With HSE06+D3, we obtain for tetragonal lithium indium telluride (space group I4̄2d, tetragonal) (temperature: 300) a lattice thermal conductivity along the most conductive direction at room temperature from the Boltzmann transport equation with HSE06 of 4.50 W/mK, a κL,avg (300 K, isotopically pure, BTE, HSE06) of 3.97 W/mK, a four-phonon scattering fraction for heat-carrying phonons at room temperature (BTE, HSE06) of 24.6 %, a phonon MFP at 50% of cumulative κL at room temperature from the HSE06 Boltzmann transport equation of 84.7 nm, a lattice thermal conductivity along the a axis at room temperature from the Boltzmann transport equation with HSE06 of 3.62 W/mK and a lattice contribution to the thermal conductivity along b at room temperature (Boltzmann transport, HSE06 hybrid functional) of 3.62 W/mK. With HSE06, we obtain for monoclinic Zn₂CdS₃ (space group Cc, monoclinic) (temperature: 300) a lattice thermal conductivity along the most conductive direction at room temperature from the Boltzmann transport equation with HSE06 of 12.91 W/mK, a κL,avg (300 K, isotopically pure, BTE, HSE06) of 12.50 W/mK, a four-phonon scattering fraction for heat-carrying phonons at room temperature (BTE, HSE06) of 15.9 %, a phonon MFP at 50% of cumulative κL at room temperature from the HSE06 Boltzmann transport equation of 253.1 nm, a lattice thermal conductivity along the a axis at room temperature from the Boltzmann transport equation with HSE06 of 12.80 W/mK and a lattice contribution to the thermal conductivity along b at room temperature (Boltzmann transport, HSE06 hybrid functional) of 11.29 W/mK. Calculations on rhombohedral Lu6MoO12 (space group R-3) (temperature: 300) with HSE06 yield a lattice thermal conductivity along the most conductive direction at room temperature from the Boltzmann transport equation with HSE06 of 3.12 W/mK, a κL,avg (300 K, isotopically pure, BTE, HSE06) of 2.68 W/mK, a four-phonon scattering fraction for heat-carrying phonons at room temperature (BTE, HSE06) of 18.9 %, a phonon MFP at 50% of cumulative κL at room temperature from the HSE06 Boltzmann transport equation of 27.9 nm, a lattice thermal conductivity along the a axis at room temperature from the Boltzmann transport equation with HSE06 of 2.46 W/mK and a lattice contribution to the thermal conductivity along b at room temperature (Boltzmann transport, HSE06 hybrid functional) of 2.46 W/mK. Calculations on monoclinic sodium cuprate(III) (space group C2/m, monoclinic) (temperature: 300) with HSE06 yield a lattice thermal conductivity along the most conductive direction at room temperature from the Boltzmann transport equation with HSE06 of 37.98 W/mK, a κL,avg (300 K, isotopically pure, BTE, HSE06) of 16.73 W/mK, a four-phonon scattering fraction for heat-carrying phonons at room temperature (BTE, HSE06) of 17.4 %, a phonon MFP at 50% of cumulative κL at room temperature from the HSE06 Boltzmann transport equation of 19.6 nm, a lattice thermal conductivity along the a axis at room temperature from the Boltzmann transport equation with HSE06 of 4.86 W/mK and a lattice contribution to the thermal conductivity along b at room temperature (Boltzmann transport, HSE06 hybrid functional) of 37.98 W/mK.